According to DFT (PBEsol), a two-dimensional (2D) nanosheet of LaHI₂ has a valence band maximum below the vacuum level of 6.38 eV. At the r2SCAN+rVV10 level, orthorhombic VNiFr₂S₄ [Fddd, no. 70] shows a ΔE to next VB (same spin) of 0.00 eV. At the DD-RSH-CAM level, Cl on Te's site in α-GeTe [R3m] (remark: further charges may be stable) shows a (0/+) level relative to the valence band maximum of 0.56 eV and a (0/+) level's depth below the conduction band minimum of 0.00 eV. At the hybrid DFT (HSE06) level, cubic SnSc₂S₄ [Fd-3m, no. 227] shows a magnetic moment per atom of 0.00 μ_B/atom.